Computed values

According to DFT (r2SCAN), CaCu(SeO3)2 (C2/c, No. 15) (300 K) has a lattice thermal conductivity along the a axis of 2.5 W/mK, a b-axis lattice thermal conductivity of 4.4 W/mK and a phonon thermal conductivity parallel to c of 3.2 W/mK.

According to DFT (PBEsol), LiGeP (P3m1, No. 156) has a direction-averaged hole mass mh (harmonic mean) of 0.502 m0, a shear modulus (VRH average) of 25.74 GPa, an isotropic Young's modulus in the Voigt–Reuss–Hill (VRH) scheme of 64.14 GPa, an elastic stiffness coefficient c11 of 122.5 GPa and an elastic stiffness coefficient c12 of 27.54 GPa.

According to DFT (r2SCAN), Ti3Ru2Pt (P4/mmm, No. 123) has an interband contribution to ε2 at 3 eV of 27 and an interband contribution to ε2 at 5 eV of 13.

According to r²SCAN+rVV10, Cs2LaYSe4 (P-3m1, No. 164) has a mn* parallel to the (001) plane of 0.55 m0 and an electron mass parallel to the c-axis of 0.64 m0.

According to DFT (r2SCAN), K3(AsF6)Cl2 (C2/m, No. 12) has a Bader volume averaged over K sites of 21.6 Å3, a Bader volume averaged over As sites of 5.0 Å3, a Bader volume averaged over Cl sites of 38.6 Å3 and a Bader volume averaged over F sites of 16.5 Å3.

At the DFT (r2SCAN) level, Ba2PdInO6 (Fm-3m, No. 225) shows a highest O NQR frequency of 2.71 MHz.

At the r²SCAN+U and HSE06 level, CuAl2CrTi2S8 (Cm, No. 8) shows a maximum squared thickness-shear coupling factor of 0.6 %, a highest e31,f under substrate clamping of 0.30 C/m² and a maximum thin-film energy harvesting figure of merit of 0.77 GPa.

According to MACE-MPA-0 (machine-learned potential), Sr2In6Cd (P-3m1, No. 164) has an elastic stiffness coefficient c44 of 11.21 GPa, a Poisson's ratio (Voigt–Reuss–Hill average) of 0.331, a vL (polycrystal) of 2.767 km/s, a polycrystalline transverse sound velocity of 1.392 km/s and a Debye characteristic temperature from elastic data of 151.6 K.